r2SCAN+rVV10 gives C$_{13}$H$_{13}$BrN$_2$O$_2$ (P2$_1$) a unit cell volume (62 atoms) of 602.0 Å³.